{"formula": "BiSc16Ge15O56", "sg": "R-3m", "xc": "DFT (r2SCAN)", "computed band gap [eV]": 0.25}
{"formula": "orthorhombic strontium nickel silicide SrNi₄Si", "sg": "#62", "xc": "DFT (r2SCAN)", "computed band gap [eV]": 0.00}
{"formula": "cubic RbLiSeO₄", "sg": "#216", "case": "same cell size and shape as CsLiSeO₄", "xc": "hybrid DFT (HSE06)", "computed band gap [eV]": 5.86}
{"formula": "Li2BaNb2O7", "sg": "I4/mmm", "xc": "GW (G0W0@r2SCAN)", "computed band gap [eV]": 2.99}